We ran MS-B86bl on IrRhGe4 (space group #123) and found that its unit cell volume is 102.9 Å³ and its number of formula units Z is 1.
When Pt2Ni8Ga (space group #12) is calculated with MACE-MPA-0 (machine-learned potential), the unit cell volume (Z = 2) is 265.5 Å³.
When Sc2GeB2 (space group #187) is calculated with r2SCAN, the unit cell volume is 68.70 Å³ and the number of formula units Z is 1.
We ran r2SCAN+D4 on double perovskite Ba2MgWO6 (space group Fm-3m) and found that its unit cell volume is 530.0 Å³ and its number of atoms in the cell is 40.
When Au4Ge (space group #121) is calculated with r2SCAN, the unit cell volume (Z = 2) is 189.9 Å³.
We ran SOGGA on Ti4CuAgAl6 (space group #12) and found that its unit cell volume is 366.2 Å³ and its number of atoms in the cell is 24.
When PtAu5 (space group #65) is calculated with HISS, the unit cell volume is 204.7 Å³ and the number of atoms in the cell is 12.
We ran r2SCAN on Ni6Cu5Al (space group #71) and found that its unit cell volume is 263.7 Å³ and its number of atoms in the cell is 24.
We ran r2SCAN on matlockite-type BaHCl and found that its unit cell volume (Z = 2) is 140.1 Å³.
When zinc-blende BP is calculated with PBE, the unit cell volume is 93.98 Å³, the number of atoms in the cell is 8 and the volume per atom is 11.75 Å³.
When HfCo4Al (space group F-43m) is calculated with r2SCAN, the unit cell volume (Z = 4) is 307.2 Å³.
When MnFeNi (space group #156) is calculated with MEAM (force field), the unit cell volume (Z = 1) is 35.24 Å³ and the volume per atom is 11.75 Å³.
When Ti2Cu3 (space group #129) is calculated with PET-OMat-S (machine-learned potential), the unit cell volume (Z = 2) is 138.2 Å³ and the volume per atom is 13.82 Å³.
We ran BEEF-vdW on Hf2ZrTeS4Se (space group #8) and found that its unit cell volume (Z = 2) is 477.2 Å³ and its volume per atom is 26.51 Å³.
We ran SOGGA on Li2CdCoN2 (space group #8) and found that its unit cell volume is 130.9 Å³ and its number of atoms in the cell is 12.
When TaV2Pd2 (space group #69) is calculated with r2SCAN+SOC, the unit cell volume (20 atoms) is 297.8 Å³.